| Compound | Symmetry | System | Theory | Result |
|---|---|---|---|---|
| InGa2N2As | P3m1, no. 156 | +2.4% equibiaxial strain in (10-10) | r2SCAN+SOC | density of states N(E) averaged over approximately E_F ± 0.2 eV 0.094 states/eV per atom |
| Sn2ZnN | P63/mmc, no. 194 | in the Ti2ZnN lattice | LDA | density of states N(E) averaged over approximately E_F ± 0.2 eV 0.311 states/eV per atom |
| ZnNi2In | Pmm2, no. 25 | in the ZnPt2In lattice | PBEsol | density of states N(E) averaged over approximately E_F ± 0.2 eV 0.544 states/eV per atom; mean magnitude of the group velocity on the Fermi surface 5.279 10⁵ m/s |